| compound | symmetry | case | method | theoretical smallest direct gap [eV] |
|---|---|---|---|---|
| monoclinic Br4 Hg1 Ti2 | No. 12 | (010) facet, 5.2 Å thick layer | r²SCAN | 0.469 |
| trigonal Al3 As1 P2 | No. 156 | P = 2 GPa | MGGAC | 3.307 |